Q: What does HSE06 hybrid DFT give for F on S's site in perovskite CaZrS3 (Pnma) (site 4c at 0.46 0.25 0.63)?
A: The E(+/0) - E$_{VBM}$ is 2.03 eV and the E$_{CBM}$ - E(+/0) is 0.00 eV.